1. monoclinic SrGeRuO₅ [C2/c], transition: Néel: HSE06 fit to orders T_N^MF (HSE06, energy mapping) 1013 K, paramagnetic Curie temperature θp by energy-mapping analysis with HSE06 -1120 K, HSE06 spin-wave bandwidth from exchange constants fitted to magnetic orderings 248 meV, magnon velocity from HSE06 energy mapping 133.3 km s⁻¹